DFT results

Within r2SCAN meta-GGA, Os2P2Sr in #139 is found to have a magnetic moment of 0.00 μB per formula unit.
Within r2SCAN meta-GGA, O2Zr in #87 is found to have a magnetic moment of 0.00 μB per formula unit.
LaMoO4 in #15 was studied in r²SCAN+U, where its magnetic moment equals 0.00 μB per formula unit.
Within HSE06 hybrid DFT, N4Ta2Zn in #227 is found to have a magnetic moment of 0.00 μB per formula unit.
Within r2SCAN meta-GGA, rhombohedral Br3Cr is found to have a magnetic moment of 3.0 μB per formula unit.
Mn3NNi in #115 was studied in HSE06 hybrid DFT, where its magnetic moment equals 0.00 μB per formula unit.
Be2(H2PO2)3(OH) in P1 was studied in DFT (PBE), where its magnetic moment equals 0.00 μB per formula unit.
Within r²SCAN+rVV10, Au6PbSn in #129 is found to have a magnetic moment of 0.00 μB per formula unit.
Within PBE+U, CoLi3Mn4O8 in #12 (remark: another spin order may be lower) is found to have a magnetic moment of 4.0 μB per formula unit.
Within r2SCAN meta-GGA, Ca2CuZn in #38 is found to have a magnetic moment of 0.00 μB per formula unit.
Cs2Cu2S2Se2Sn in #12 was studied in r²SCAN+rVV10, where its magnetic moment equals 0.00 μB per formula unit.
Hf2Pd in #139 was studied in r2SCAN meta-GGA, where its magnetic moment equals 0.00 μB per formula unit.
Mg2O4V in #8 was studied in r2SCAN meta-GGA (remark: the magnetic order is undecided), where its magnetic moment equals 1.00 μB per formula unit.
Within r2SCAN meta-GGA, O6Sn2Zr in #136 is found to have a magnetic moment of 0.00 μB per formula unit.
Al2CoMnPt2Ti2 in #115 was studied in DFT (PBEsol) (remark: other calculations of this phase find no net moment), where its magnetic moment equals 1.05 μB per formula unit.
Within HSEsol, Ba15MnSn8Te24 in #1 (remark: the magnetic order is undecided) is found to have a magnetic moment of 5.00 μB per formula unit.
Within r2SCAN meta-GGA, Cu2Ge2Np in #139 is found to have a magnetic moment of 0.00 μB per formula unit.
GeHf2P in #194 was studied in DFT (PBEsol), where its magnetic moment equals 0.00 μB per formula unit.
Within r²SCAN+U, Ba5Co5O14 in #5 is found to have a magnetic moment of 9.00 μB per formula unit.
Within DFT (PBEsol), B4Fe2Mo in #71 (remark: other calculations of this phase find no net moment) is found to have a magnetic moment of 1.37 μB per formula unit.
Within r²SCAN+rVV10, Si3B10C in Cm is found to have a magnetic moment of 0.00 μB per formula unit.
Mn4ZnSSeTe3 in Cm was studied in DFT (PBEsol) (remark: not the ground state), where its magnetic moment equals 19.57 μB per formula unit.
Within DFT (PBEsol), Cr2FeMo in #166 is found to have a magnetic moment of 0.00 μB per formula unit.
Within r²SCAN+U+rVV10, Tl2Ni(H2P2O7)2·2H2O in P-1 is found to have a magnetic moment of 2.00 μB per formula unit.
AgAlBe2Te4 in #121 was studied in HSE06+D3, where its magnetic moment equals 0.00 μB per formula unit.
Within r²SCAN+rVV10, CdCsGeLiP4 in #82 is found to have a magnetic moment of 0.00 μB per formula unit.
Within PBE+U, O9Rh4V2 in #55 (remark: another spin order may be lower) is found to have a magnetic moment of 6.0 μB per formula unit.
Within r2SCAN meta-GGA, NdMgSnSb in P4/nmm (remark: 4f moments left out) is found to have a magnetic moment of 0.00 μB per formula unit.
F6Rb2Si in #225 was studied in r²SCAN+rVV10, where its magnetic moment equals 0.00 μB per formula unit.
Na3S4Sb in #121 was studied in DFT (PBE), where its magnetic moment equals 0.00 μB per formula unit.
Within r2SCAN meta-GGA, BiVO4 in Pnc2 is found to have a magnetic moment of 0.00 μB per formula unit.
Within r²SCAN+rVV10, AuK2RbSi4 in #115 is found to have a magnetic moment of 0.00 μB per formula unit.